## BaGaSb3 (Cc)
r²SCAN+rVV10 results
electron effective mass for density of states calculations: 0.63 m0
electron effective density of states (Nc) at 300 K: 1.3e+19 cm⁻³
CB1–CB2 separation: 0.11 eV
valence-band hole effective mass: 0.54 m0
hole DOS effective mass: 0.98 m0
effective valence band density of states (300 K): 2.4e+19 cm⁻³

## CsPbInBr6 (P312)
r²SCAN+rVV10 results
electron effective mass for density of states calculations: 0.98 m0
electron effective density of states (Nc) at 300 K: 2.4e+19 cm⁻³
CB1–CB2 separation: 1.30 eV
valence-band hole effective mass: 19 m0
hole DOS effective mass: 15 m0
effective valence band density of states (300 K): 1.5e+21 cm⁻³

## Ba2MnTaO6 (I4/mmm, no. 139)
r²SCAN+U results
electron effective mass for density of states calculations: 2.2 m0
electron effective density of states (Nc) at 300 K: 8.2e+19 cm⁻³
energy distance to the next-lowest conduction band with the same spin orientation: 1.54 eV
valence-band hole effective mass: 0.77 m0
hole DOS effective mass: 1.9 m0
effective valence band density of states (300 K): 6.4e+19 cm⁻³

## Ba3La4O9 (R3, no. 146)
DFT-r2SCAN results
electron effective mass for density of states calculations: 0.68 m0
electron effective density of states (Nc) at 300 K: 1.4e+19 cm⁻³
CB1–CB2 separation: 1.04 eV
valence-band hole effective mass: 3.7 m0
hole DOS effective mass: 4.2 m0
effective valence band density of states (300 K): 2.2e+20 cm⁻³

## lithium hexathiohypodiphosphate (P-3m1, no. 164)
DFT-r2SCAN results
electron effective mass for density of states calculations: 1.5 m0
electron effective density of states (Nc) at 300 K: 4.7e+19 cm⁻³
CB1–CB2 separation: 0.01 eV
valence-band hole effective mass: 0.81 m0
hole DOS effective mass: 1.3 m0
effective valence band density of states (300 K): 3.7e+19 cm⁻³

## CsTlPuSe3 (P21/m)
r²SCAN+rVV10 results
electron effective mass for density of states calculations: 13 m0
electron effective density of states (Nc) at 300 K: 1.1e+21 cm⁻³
energy distance to the next-lowest conduction band with the same spin orientation: 0.00 eV
valence-band hole effective mass: 3.9 m0
hole DOS effective mass: 2.4 m0
effective valence band density of states (300 K): 9.3e+19 cm⁻³

## CsNa2BN2 (I4/mmm, no. 139)
DFT-r2SCAN results
electron effective mass for density of states calculations: 0.58 m0
electron effective density of states (Nc) at 300 K: 1.1e+19 cm⁻³
CB1–CB2 separation: 0.23 eV
valence-band hole effective mass: 2.7 m0
hole DOS effective mass: 7.3 m0
effective valence band density of states (300 K): 5e+20 cm⁻³

## C20H13IO2S (P-1, no. 2)
r²SCAN+rVV10 results
electron effective mass for density of states calculations: 3.4 m0
electron effective density of states (Nc) at 300 K: 1.6e+20 cm⁻³
CB1–CB2 separation: 0.12 eV
valence-band hole effective mass: 9.9 m0
hole DOS effective mass: 11 m0
effective valence band density of states (300 K): 8.9e+20 cm⁻³

## Rb2CoCl5 (P2/m, no. 10)
r²SCAN+U+rVV10 results
electron effective mass for density of states calculations: 8.9 m0
electron effective density of states (Nc) at 300 K: 6.7e+20 cm⁻³
energy distance to the next-lowest conduction band with the same spin orientation: 1.73 eV
valence-band hole effective mass: 1.5 m0
hole DOS effective mass: 3.2 m0
effective valence band density of states (300 K): 1.4e+20 cm⁻³

## TbLuCu2O2Se2 (P4mm, no. 99)
DFT-r2SCAN results
electron effective mass for density of states calculations: 0.25 m0
electron effective density of states (Nc) at 300 K: 3.2e+18 cm⁻³
CB1–CB2 separation: 0.68 eV
valence-band hole effective mass: 0.83 m0
hole DOS effective mass: 2.7 m0
effective valence band density of states (300 K): 1.1e+20 cm⁻³

## Rb2TcF6 (P-3m1, no. 164)
DFT-r2SCAN results
electron effective mass for density of states calculations: 25 m0
electron effective density of states (Nc) at 300 K: 3.2e+21 cm⁻³
energy distance to the next-lowest conduction band with the same spin orientation: 0.00 eV
valence-band hole effective mass: 32 m0
hole DOS effective mass: 27 m0
effective valence band density of states (300 K): 3.5e+21 cm⁻³

## CsK2HgF6 (P21/c, no. 14)
DFT-r2SCAN results
electron effective mass for density of states calculations: 26 m0
electron effective density of states (Nc) at 300 K: 3.3e+21 cm⁻³
energy distance to the next-lowest conduction band with the same spin orientation: 0.00 eV
hole DOS effective mass: 18 m0
effective valence band density of states (300 K): 1.9e+21 cm⁻³
separation of the two highest valence bands in the VBM spin channel: 0.00 eV

## KNaTl2Cl4 (P2/m, no. 10)
r²SCAN+rVV10 results
electron effective mass for density of states calculations: 0.73 m0
electron effective density of states (Nc) at 300 K: 1.6e+19 cm⁻³
CB1–CB2 separation: 0.47 eV
valence-band hole effective mass: 1.5 m0
hole DOS effective mass: 1.6 m0
effective valence band density of states (300 K): 5.2e+19 cm⁻³

## lutetium oxysulfate (C2/c, no. 15)
DFT-r2SCAN results
electron effective mass for density of states calculations: 1.2 m0
electron effective density of states (Nc) at 300 K: 3.4e+19 cm⁻³
CB1–CB2 separation: 0.07 eV
valence-band hole effective mass: 2.4 m0
hole DOS effective mass: 13 m0
effective valence band density of states (300 K): 1.2e+21 cm⁻³

## FrTlCl3 (Fm-3m)
r²SCAN+rVV10 results
electron effective mass for density of states calculations: 0.85 m0
electron effective density of states (Nc) at 300 K: 2e+19 cm⁻³
CB1–CB2 separation: 4.18 eV
valence-band hole effective mass: 0.61 m0
hole DOS effective mass: 3.5 m0
effective valence band density of states (300 K): 1.7e+20 cm⁻³

## C8H20N2O4 (P-1, no. 2)
r²SCAN+rVV10 results
electron effective mass for density of states calculations: 11 m0
electron effective density of states (Nc) at 300 K: 8.7e+20 cm⁻³
CB1–CB2 separation: 0.00 eV
valence-band hole effective mass: 35 m0
hole DOS effective mass: 18 m0
effective valence band density of states (300 K): 2e+21 cm⁻³